DFT results

Compound & Symmetry & Functional & Refractive index at long wavelengths & Electronic permittivity & Refractive index at 589 nm & Birefringence at long wavelengths & Birefringence at 589 nm & Abbe number \\
\hline
Mg2ZnF6 & P-3m1 & r2SCAN shifted to the HSE06 gap & 1.41 & 1.99 & 1.42 & 0.022 & 0.022 & 110 \\